crystal & space group & case & functional & result \\
\hline
cubic Hf6Co16Ge7 & Fm-3m, #225 & - & r2SCAN meta-GGA & maximum spin moment within an atomic sphere 1.26 μB; energy difference E_non-AM − EAM between the most stable non-altermagnetic and altermagnetic orders -74 meV per magnetic atom \\
CaSeO3 & P21/c & - & r2SCAN meta-GGA & C11 86.7 GPa; C12 36.9 GPa; C13 23.2 GPa; C22 162 GPa; C23 36.4 GPa; C33 149 GPa \\
rhombohedral CaYSe2 & R-3m, #166 & ε_biax = +4.5% in the (0001) plane & r2SCAN meta-GGA & volume per atom 26.0 Å^3/atom \\
CaCe2PN5 & I4/mcm & - & r2SCAN meta-GGA & heat of formation -1.41 eV per atom \\
cubic AuCr2Se4 & Fd-3m, #227 & - & HSE06 hybrid DFT & calculated band gap 0.00 eV \\
chalcopyrite CuBS2 & - & sulfur-on-boron antisite (S(B)) & r2SCAN with HSE06 band edges & unpaired electron count at charge 0 1; unpaired electron count at charge -1 0.00; unpaired electron count at charge -2 1; unpaired electron count at charge -3 0.00 \\
CaAu2In2 & P21/m & - & r2SCAN meta-GGA & CIE 1976 lightness 85; a* (CIELAB colour) -1; CIELAB b* 0.00; C* value in CIELAB color space 1 \\
monoclinic Zn2NiV3O8 & C2, #5 & - & r2SCAN+U shifted to the HSE06 gap & calculated absorption onset relative to the band gap 0.15 eV; photon energy hν at the 10 per micron onset of direct absorption 2.09 eV; maximum theoretical PV efficiency for a 0.5-micrometer-thick absorber (direct absorption only) 19.9 % \\